When Mn2CrSi (Fm-3m, #225) is calculated with r2SCAN, the real part of the relative permittivity at 633 nm is 3.6 and the imaginary part of the dielectric function at 633 nm is 21.

We ran r2SCAN on AgCuS2 (Pmmm, #47) and found that its real part of the relative permittivity at 633 nm is 1.1 and its imaginary part of the dielectric function at 633 nm is 7.8.

We ran r2SCAN on BaNiGa4 (Pmma, #51) and found that its real part of the relative permittivity at 633 nm is 0.06 and its imaginary part of the dielectric function at 633 nm is 24.

We ran r2SCAN on LaTaSn (P4/nmm) and found that its real part of the relative permittivity at 633 nm is 6.2 and its imaginary part of the dielectric function at 633 nm is 21.

When Ca3ScAl8 (P3m1, #156) is calculated with r2SCAN, the real part of the relative permittivity at 633 nm is -0.79 and the imaginary part of the dielectric function at 633 nm is 20.

When TiRhAu (Cmcm, #63) is calculated with r2SCAN, the real part of the relative permittivity at 633 nm is 6.8 and the imaginary part of the dielectric function at 633 nm is 31.

We ran r2SCAN on Sc3Pd2Al3 (P-62m, #189) and found that its real part of the relative permittivity at 633 nm is -5.3 and its imaginary part of the dielectric function at 633 nm is 19.

We ran r2SCAN on Y2AgZn4Ga3 (P-4m2) and found that its real part of the relative permittivity at 633 nm is -0.95 and its imaginary part of the dielectric function at 633 nm is 16.

When SrMg5Si3 (Cmcm) is calculated with r2SCAN, the real part of the relative permittivity at 633 nm is 24 and the imaginary part of the dielectric function at 633 nm is 22.

When LaSe2 (I4/mmm, #139) is calculated with r2SCAN+rVV10, the real part of the relative permittivity at 633 nm is 2.4 and the imaginary part of the dielectric function at 633 nm is 2.0.

When SrNiRuGa2 (I-4m2, #119) is calculated with r2SCAN, the real part of the relative permittivity at 633 nm is -4.4 and the imaginary part of the dielectric function at 633 nm is 15.

When RhPt2Zn3 (P4/mmm, #123) is calculated with r2SCAN, the real part of the relative permittivity at 633 nm is -4.9 and the imaginary part of the dielectric function at 633 nm is 20.

We ran r2SCAN on La2Pt4ZnAl3 (P-4m2, #115) and found that its real part of the relative permittivity at 633 nm is -6.6 and its imaginary part of the dielectric function at 633 nm is 13.

We ran r2SCAN+rVV10 on SrLa2Te3 (P-3m1, #164) and found that its real part of the relative permittivity at 633 nm is 2.2 and its imaginary part of the dielectric function at 633 nm is 3.7.

We ran r2SCAN on Zr4Sn2CN (P-3m1, #164) and found that its real part of the relative permittivity at 633 nm is 3.6 and its imaginary part of the dielectric function at 633 nm is 15.

When VW7 (R-3m) is calculated with r2SCAN, the real part of the relative permittivity at 633 nm is -0.83 and the imaginary part of the dielectric function at 633 nm is 26.